First-principles data

Within PBEsol, Fe₂O₉Se₃ [P6₃/m] is found to have a conventional cell volume of 398.4 Å³ and a number of formula units Z of 2.
Within r2SCAN+rVV10, ZnAu3GaSe4 [P21] is found to have a conventional cell volume (36 atoms) of 862.9 Å³.
C4H6Cl4N2Zr [P21/c] was studied in r2SCAN+rVV10, where its conventional cell volume (Z = 4) equals 1030 Å³.
BaCaHg [I4mm] was studied in r2SCAN, where its conventional cell volume (Z = 2) equals 227.3 Å³ and its volume per atom equals 37.88 Å³.
Within HSE06, Ba₆H₂Hf₄O₁₅ [P1] is found to have a conventional cell volume (Z = 1) of 405.8 Å³ and a volume per atom of 15.03 Å³.
Within HSEsol, MgCd2Se2S [Cmc21] is found to have a conventional cell volume of 624.2 Å³, a number of formula units Z of 4 and a volume per atom of 26.01 Å³.
Within PBEsol, Fe₂GeMnSi [Pmm2] is found to have a conventional cell volume of 245.6 Å³ and a number of formula units Z of 4.
Within PET-OMat-S (machine-learned potential), tetragonal STl [I4/mcm] is found to have a conventional cell volume of 443.4 Å³ and a number of formula units Z of 8.
Pd₃PtZr₄ [Pm] was studied in r2SCAN, where its conventional cell volume equals 152.2 Å³ and its number of formula units Z equals 1.
Hg6S5Te [P3m1] was studied in PET-OMat-S (machine-learned potential), where its conventional cell volume equals 342.0 Å³ and its number of atoms in the cell equals 12.
Si₃W [P2₁/m] was studied in r2SCAN, where its conventional cell volume equals 1206 Å³, its number of atoms in the cell equals 80 and its volume per atom equals 15.07 Å³.
GaAlNBi [Pmm2] was studied in r2SCAN, where its conventional cell volume equals 77.99 Å³ and its number of atoms in the cell equals 4.
Within MACE-MPA-0 (a learned potential that was trained on PBE), at its own relaxed structure and not DFT's, I₃Zr [Pmmn] (remark: in space group P6_3/mcm) is found to have a conventional cell volume of 705.8 Å³, a number of formula units Z of 4 and a volume per atom of 44.11 Å³.
CuHfRh₂ [P4/mmm] was studied in r2SCAN, where its conventional cell volume equals 58.17 Å³ and its number of formula units Z equals 1.
Nb2Cr4C3 [Pnma] was studied in r2SCAN, where its conventional cell volume (36 atoms) equals 416.5 Å³ and its volume per atom equals 11.57 Å³.
Al₅BN₄P₂ [P3m1] was studied in r2SCAN, where its conventional cell volume (Z = 1) equals 145.2 Å³.
Within PET-OMat-S (machine-learned potential), Mg4Ag2InGaS8 [Amm2] is found to have a conventional cell volume of 746.5 Å³ and a number of formula units Z of 2.
PbI2 [P63/mmc] was studied in r2SCAN, where its conventional cell volume equals 266.8 Å³, its number of atoms in the cell equals 6 and its volume per atom equals 44.46 Å³.
Y3GaSe2 [Immm] was studied in PBEsol (remark: doubtful: it relaxed to a cell whose proportions differ from the given one's by over 8%), where its conventional cell volume equals 282.5 Å³ and its number of atoms in the cell equals 12.
W3V [P4/mmm] was studied in vdW-DF, where its conventional cell volume equals 63.66 Å³ and its number of atoms in the cell equals 4.
Within PET-OMAD-S (machine-learned potential), Ga3As2Sb [P3m1] is found to have a conventional cell volume of 147.6 Å³ and a number of formula units Z of 1.
Within HSEsol, Mg6La4CuAg [Fmm2] is found to have a conventional cell volume (48 atoms) of 1249 Å³ and a volume per atom of 26.02 Å³.
Within PBEsol, Br₅FPtTl₂ [I4mm] is found to have a conventional cell volume of 499.7 Å³ and a number of formula units Z of 2.
Within LAK, O₄PbW [I4₁/amd] is found to have a conventional cell volume of 422.0 Å³ and a number of formula units Z of 4.
NaSr2AsCl2 [P-6m2] was studied in PBE, where its conventional cell volume (6 atoms) equals 182.7 Å³ and its volume per atom equals 30.45 Å³.
As₂CrLa [R-3m] was studied in PBEsol, where its conventional cell volume (hexagonal axes) equals 250.5 Å³ and its number of formula units Z equals 3.
Within HSE06, CaO₃Ti [Imma] is found to have a conventional cell volume (20 atoms) of 222.4 Å³.
Within r2SCAN+rVV10, AuRe₃Se₄ [P-1] is found to have a conventional cell volume (16 atoms) of 331.7 Å³ and a volume per atom of 20.73 Å³.
Within r2SCAN, Fe₅TaTi₄ [P4/mmm] is found to have a conventional cell volume (10 atoms) of 130.8 Å³.
Within PET-OMat-S (machine-learned potential), MoTaW [Fmm2] is found to have a conventional cell volume of 199.6 Å³ and a number of formula units Z of 4.
Hg₄SSeTe₂ [P-42m] was studied in r2SCAN, where its conventional cell volume (8 atoms) equals 253.0 Å³.
Within r2SCAN, CdTe₄Zn₃ [R3m] is found to have a conventional cell volume (hexagonal axes) of 724.0 Å³ and a number of formula units Z of 3.